We ran r²SCAN+U on GeVO4 in I41md (at 600 K) and found that its cutoff frequency for 50% of the phonon heat transport in 100 nm grains is 144 1/cm and its cutoff frequency for 90% of the phonon heat transport in 100 nm grains is 355 1/cm. When Mg2Cd2HgTe5 in Imm2 (+1.6% biaxial strain in the (100) plane) is calculated with HSE06, the calculated minimum vertical band gap is 1.653 eV. When IrV5 in Cmmm, #65 is calculated with r2SCAN, the DOS near EF (about ±0.2 eV) is 0.735 states/eV per atom. When Fe6Ga6Sc in Immm, #71 is calculated with r2SCAN, the magnetic moment per atom is 1.00 μB per atom. When Zn2Ga5 in R-3m is calculated with r2SCAN, the density of states at the Fermi level is 0.34 per eV per atom. When Hf3O8Sr2 in C2/m, #12 (at 4.5 GPa) is calculated with PBEsol (remark: without LO-TO splitting), the highest phonon wavenumber at q = 0 (without LO–TO splitting) is 671 1/cm. When GePdPtSi in Pmn21, #31 is calculated with r2SCAN, the ρ(300 K) is 22.4 μΩ cm. When Ag2Al2Ga in P-3m1, #164 is calculated with r2SCAN, the real permittivity ε′ at 633 nm is -38 and the imaginary dielectric function ε2(633 nm) is 25. We ran MACE-MPA-0+D3(BJ) (machine-learned potential) on K2SiGeH6 in Pm and found that its enthalpy of formation is -0.22 eV atom⁻¹. When GeKS4Tb in P21, #4 is calculated with HSE06, the optical permittivity ε_opt is 4.42, the index of refraction (n) is 2.10, the birefringence is 0.274, the electronic zero-frequency reflectivity R(0) is 0.126 and the electronic polarizability αe is 22.1 Å³ per formula unit. When Hf4Mo3 in C2/m is calculated with PET-OMat-S (machine-learned potential), the atomic volume is 19.0 Å³/atom. We ran r²SCAN+rVV10 on Au4RbSb4 in P42/nmc, #137 and found that its mass density is 9.73 g/cc, its energy relative to competing phases is 60 meV/atom, its E_coh is 3.13 eV atom⁻¹ and its total density of states (TDOS) at EF is 0.23 per eV per atom. We ran r²SCAN+rVV10 on BaInGe2S6 in C2/c and found that its elastic stiffness C46 is 8.3 GPa. When lead(II) zirconate in P21/c, #14 (at 300 K) is calculated with r2SCAN, the cutoff frequency for 50% of the phonon heat transport in 100 nm grains is 48 1/cm and the cutoff frequency for 90% of the phonon heat transport in 100 nm grains is 273 1/cm. When Cs vacancy in CsCdAsSe3 in P21/c is calculated with r²SCAN+rVV10 with HSE06 band edges (remark: further charges may be stable), the no. of unpaired e⁻ (charge 0) is 1 and the no. of unpaired e⁻ (charge -1) is 0.00. When C3H7CdNO6 in Pna21 is calculated with r²SCAN+rVV10, the B/G is 2.50, the vl is 4.07 km/s, the speed of sound (transverse waves) is 2.08 km/s, the average acoustic velocity is 2.33 km/s, the Debye temperature is 326 K and the minimum lattice thermal conductivity is 1.0 W/m·K. When a (0001) slab of Co4Fe (about 8 Å thick ({111} on the underlying cubic axes), with Pt for the outermost Co) is calculated with rev-vdW-DF2+SOC, the work function Φ is 5.07 eV. When Br4CdNa2 in Cmmm, #65 (-1.5% uniaxial strain along [001]) is calculated with rSCAN, the calculated energy gap is 3.73 eV. When Ca5Ge3O11 in P-1, #2 is calculated with G0W0 with the Bethe-Salpeter equation (from r²SCAN), the calculated optical bandgap at the G0W0/BSE level is 5.67 eV, the lowest zero-momentum exciton energy EX (G0W0/BSE) is 5.67 eV and the calculated exciton binding energy included in the optical gap is 0.55 eV. We ran r²SCAN+rVV10 on melt-quenched amorphous Ga37.1Mg3.7O59.3 (remark: a learned potential made the glass) and found that its harmonic specific heat at 500 K is 0.608 J/(g K) and its harmonic specific heat at 600 K is 0.630 J/(g K). When LiMn2Pd3 in I41/amd is calculated with r2SCAN, the magnetic moment per atom is 0.00 μB per atom. When CeCl6Li2Na in R3, #146 is calculated with r²SCAN+U, the E(VB) − E(VB−1) in the spin channel of the valence-band maximum is 1.98 eV and the energy distance to the opposite-spin VBM is 1.98 eV. We ran r²SCAN+rVV10 on C14H32MgN10O16 in P-1, #2 and found that its enthalpy of formation is -0.65 eV atom⁻¹. We ran r2SCAN on Ni2TiZn in P4/mmm, #123 and found that its imaginary dielectric function ε2 (interband only) at 0.5 eV is 54, its imaginary dielectric function ε2 (interband only) at 0.75 eV is 32, its imaginary dielectric function ε2 (interband only) at 1 eV is 22, its imaginary dielectric function ε2 (interband only) at 1.25 eV is 18, its imaginary dielectric function ε2 (interband only) at 1.5 eV is 16 and its imaginary dielectric function ε2 (interband only) at 2 eV is 17.